Simulation summary

formula, symmetry, method, number of electrons in occupied 3d states per Sc atom, E_F-referenced center of mass of the occupied Sc 3d partial DOS [eV], number of electrons in occupied 2p states per N atom, E_F-referenced center of mass of the occupied N 2p partial DOS [eV]
Sc2N, P63mc, r²SCAN, 1.7, -2.20, 4.2, -4.35